| compound | space group | method | remark | result |
|---|---|---|---|---|
| NbTa2C3 | P-3m1 | MACE-MPA-0 (machine-learned potential) | - | volume of the unit cell (Z = 2) 135.3 Å³ |
| TiPt2NiSi4 | Pm | MACE-MPA-0 (machine-learned potential) | - | volume of the unit cell (Z = 1) 116.9 Å³ |
| C6H14AgN4O12 | P-1 | rVV10 | - | unit cell volume 343.8 Å³; number of formula units Z 1 |
| cadmium indate | R3m | HSE06 | - | unit cell volume (hexagonal axes) 2326 Å³; number of formula units Z 24 |
| Sc4CoNi2Au | R-3m | r2SCAN | - | conventional cell volume (hexagonal axes, Z = 3) 401.0 Å³ |
| RuIr | P-3m1 | PBEsol | - | conventional cell volume (Z = 2) 54.80 Å³ |
| Sn2C3 | Imma | HSE06+D3(BJ) | doubtful: it relaxed to a cell whose proportions differ from the given one's by over 8% | unit cell volume 342.9 Å³; number of formula units Z 4 |
| Ni4Re | I4/m | PET-OMat-S (machine-learned potential) | - | volume of the conventional unit cell (10 atoms) 114.8 Å³; volume per atom 11.48 Å³ |
| SrCaY2Au4Zn4 | C2/m | HISS | - | unit cell volume 544.8 Å³; number of formula units Z 2 |
| Mn6Co5Ge | P3m1 | r2SCAN | - | cell volume V (Z = 1) 143.4 Å³ |
| Yb3(PO4)2 | R-3m | PBE | - | cell volume V (hexagonal axes) 473.9 Å³; number of atoms in the cell 39 |
| ZrW2N3 | I4/mmm | MACE-MPA-0 (machine-learned potential) | - | cell volume 134.6 Å³; number of formula units Z 2 |
| Pb2ZnSSe2 | Cmc21 | r2SCAN | - | volume of the conventional unit cell 666.3 Å³; number of atoms in the cell 24 |
| V5Fe4Zn3O16 | P-4m2 | PBE+U | - | cell volume V 315.3 Å³; number of formula units Z 1 |
| ZrCrAu8 | P4/m | PET-OMat-S (machine-learned potential) | - | cell volume V (10 atoms) 178.0 Å³ |
| AgCu2Sn | P-6m2 | r²SCAN+D3(BJ)-ATM | - | unit cell volume 70.04 Å³; number of atoms in the cell 4 |